Calculated properties

Task: estimate the r2SCAN meta-GGA result for SrRh2Ge2 (I4/mmm).
Answer: nearest-neighbour bond length d(Rh–Ge) 2.45 Å and nearest-neighbour bond length d(Sr–Ge) 3.30 Å

Q: What does r2SCAN meta-GGA give for Sc₃Te (Pnma)?
A: The nearest-neighbour bond length d(Sc–Te) is 2.89 Å.

Q: What does r2SCAN meta-GGA give for L12 LaSn₃?
A: The nearest-neighbour bond length d(La–Sn) is 3.39 Å.

Q: What does r2SCAN meta-GGA give for Ni6AsP (Amm2)?
A: The nearest-neighbour bond length d(Ni–P) is 2.23 Å and the nearest-neighbour bond length d(Ni–As) is 2.34 Å.